First-principles data

ThTc₂B₂ in No. 70 | r2SCAN | volume of the conventional unit cell (40 atoms) 613.6 Å³ | volume per atom 15.34 Å³
Pd₃Sn₄ in No. 2 | MACE-MPA-0 (machine-learned potential) | volume of the conventional unit cell (Z = 1) 148.4 Å³ | volume per atom 21.21 Å³
Ba2LaTaO6 in Fm-3m | PBEsol | volume of the conventional unit cell 646.5 Å³ | number of formula units Z 4 | volume per atom 16.16 Å³
RuCo₂Ga₃ in No. 123 | r2SCAN | volume of the conventional unit cell (Z = 1) 73.30 Å³
MnCoAl in P42/mnm | r2SCAN | volume of the conventional unit cell (Z = 12) 453.6 Å³
K2RuO2F4 in C2/m | HSE06 (remark: doubtful: two programs disagree under PBEsol) | volume of the conventional unit cell (Z = 2) 275.6 Å³
ordered In₀.₄Ga₀.₆P in No. 160 | PET-OMAD-S (machine-learned potential) | volume of the conventional unit cell (hexagonal axes, 30 atoms) 666.2 Å³
Ca₃Ni₂Ga₇ in No. 166 | PBE | volume of the conventional unit cell (hexagonal axes) 671.0 Å³ | number of atoms in the cell 36 | volume per atom 18.64 Å³
Na₂LiO₉ in No. 44 | SevenNet-0 (machine-learned potential) (remark: doubtful: it relaxed to a cell whose proportions differ from the given one's by over 8%) | volume of the conventional unit cell (24 atoms) 309.6 Å³
elpasolite Cs₂NaYbCl₆ | HSE06 | volume of the conventional unit cell 1240 Å³ | number of formula units Z 4 | volume per atom 30.99 Å³
NiAl in P213 | r2SCAN | volume of the conventional unit cell (Z = 4) 95.96 Å³
ScRu₃Al₂ in No. 164 | r2SCAN | volume of the conventional unit cell (6 atoms) 85.56 Å³